| Crystal | Space group | Method | Result |
|---|---|---|---|
| PbCd2SrTe4 | #10 | PBEsol | conventional cell volume 246.6 Å³; number of atoms in the cell 8; volume per atom 30.82 Å³ |
| BaMgO4 | #141 | r2SCAN | volume of the conventional unit cell (24 atoms) 308.2 Å³; volume per atom 12.84 Å³ |